r2SCAN + spin-orbit coupling predicts that tetragonal AuFe (space group P4/mmm) has a spin magnetization μ₀M of 1.21 T.

r2SCAN+U predicts that monoclinic Cu2F6Pd (space group C2/c) has a Cu 3d electron count per atom (filled states) of 9.1, a normalized first moment of the occupied Cu 3d projected density of states about the VBM of -4.54 eV, a Pd 4d electron count per atom (filled states) of 8.4, a normalized first moment of the occupied Pd 4d projected density of states about the VBM of -1.45 eV, a F 2p electron count per atom (filled states) of 5.7 and a normalized first moment of the occupied F 2p projected density of states about the VBM of -4.77 eV.

r2SCAN+rVV10 with HSE06 band edges gives Se vacancy in Mg4SnSe6 (space group Cc) (site 4a at 0.12 0.27 0.29, in the growth that favours it most) (remark: further charges may be stable) a defect formation energy ΔH_D,q (q = +2, E_F = E_V) of -0.48 eV, a defect formation energy ΔH_D,q (q = +1, E_F = E_V) of 0.20 eV and a defect formation energy ΔH_D,q (q = 0, E_F = E_V) of 0.82 eV.

r²SCAN predicts that WAl (space group Fd-3m) has an interband contribution to ε_2 at 0.5 eV of 68, an interband contribution to ε_2 at 0.75 eV of 53, an interband contribution to ε_2 at 1 eV of 41, an interband contribution to ε_2 at 1.25 eV of 30, an interband contribution to ε_2 at 1.5 eV of 28 and an interband contribution to ε_2 at 2 eV of 28.

r²SCAN gives rhombohedral AgF3Mg (space group R-3) a heat of formation of -2.73 eV/atom.

r2SCAN+rVV10 gives monoclinic C14H11Cl2N (space group P21) a mean Bader effective charge Q_B of C of 0.08 e, a mean Bader effective charge Q_B of H of 0.06 e, a mean Bader effective charge Q_B of N of -1.28 e and a mean Bader effective charge Q_B of Cl of -0.24 e.

HSE predicts that tetragonal Cd2Hf3Ru (space group P4/mmm) has a calculated band gap of 0.00 eV.

PBEsol+DMFT predicts that tetragonal CuFe2Ru9 (space group P4/mmm) (biaxial ε_∥ = +0.75%, (001) plane) has a largest persistent d-electron local moment in the paramagnet of 0.683 μ_B, a maximum short-time (τ = 0) d-shell moment of 2.009 μ_B and a QP mass enhancement of 1.432.

r²SCAN predicts that tetragonal As2CuLa2O2Pt (space group P-4m2) has a La 5d electron count per atom (filled states) of 1.4, a La 5d-band center vs. E_F (occupied states) of -4.10 eV, a La 4f electron count per atom (filled states) of 0.2, a La 4f-band center vs. E_F (occupied states) of -3.14 eV, a Pt 5d electron count per atom (filled states) of 8.9 and a Pt 5d-band center vs. E_F (occupied states) of -4.02 eV.

r²SCAN gives CoSi4 (space group I4/mmm) a worst-axis ρ_0λ of 28.6 ×10⁻¹⁶ Ω m².

r²SCAN gives the (0 1 0) surface plane of orthorhombic B4Ca2Rh5 (space group Fmmm) (outermost layer 2 B, subsurface 4 Rh) a work function φ of 5.38 eV.

r²SCAN gives tetragonal CaIr2Zr2 (space group I4/mmm) (biaxial ε_∥ = -3%, (001) plane) (remark: without LO-TO splitting) a highest phonon wavenumber at q = 0 (without LO–TO splitting) of 254 cm⁻¹.

phonons alone in r2SCAN, at 300 K gives trigonal C3ScZr2 (space group P-3m1) a r2SCAN electron mean free path at 300 K of 13.3 nm.

r2SCAN+rVV10 gives monoclinic PrRb2Se4Sm (space group P2/m) a hole eff. mass (a direction) of 0.54 mₑ, a b-axis hole effective mass of 0.55 mₑ and an effective mass of holes along c* of 3.0 mₑ.

r²SCAN predicts that rock-salt YSb (space group Fm-3m) has a critical temperature T_c (Coulomb pseudopotential μ* = 0.10) of 0.00 K and a critical temperature T_c (Coulomb pseudopotential μ* = 0.16) of 0.00 K.

r2SCAN+rVV10 gives monoclinic HoK2NdTe4 (space group P2/m) an electron density-of-states effective mass of 0.97 mₑ, a CB effective density of states at 300 K of 2.4e+19 per cm³, an energy of the next conduction band above the lowest one of 0.03 eV, a hole mass of 0.52 mₑ, a hole density-of-states effective mass of 1.0 mₑ and an effective density of states in the valence band at 300 K of 2.5e+19 per cm³.